We ran r²SCAN on CaZnH4 (calcium zinc hydride) in No. 63 and found that its unit cell volume is 290.4 Å³ and its number of formula units Z is 4. We ran GGA-PBE on SnSiO4 in No. 216 and found that its volume of the conventional unit cell is 560.4 Å³ and its number of atoms in the cell is 24. When Fe3Ni2 in I4/mmm is calculated with SOGGA, the unit cell volume (Z = 2) is 107.4 Å³ and the volume per atom is 10.74 Å³. We ran PET-OMat-S (machine-learned potential) on SnSSe in No. 160 and found that its conventional cell volume (hexagonal axes) is 937.9 Å³ and its number of atoms in the cell is 36. When ZnGeN2 (zinc germanium nitride) in No. 160 is calculated with PET-MAD-S 1.6 (machine-learned potential), the unit-cell volume (hexagonal axes, 12 atoms) is 138.2 Å³. When Si2C (disilicon carbide) in No. 96 is calculated with r2SCANh, the cell volume V is 149.3 Å³, the number of atoms in the cell is 12 and the volume per atom is 12.44 Å³. When TaVMo2 intermetallic in No. 65 is calculated with r2SCAN+D3(BJ)-ATM, the volume of the conventional unit cell (8 atoms) is 123.4 Å³ and the volume per atom is 15.43 Å³. We ran r2SCAN+rVV10 on Bi2InSe4Cl in No. 160 and found that its cell volume V (hexagonal axes, Z = 3) is 675.1 Å³.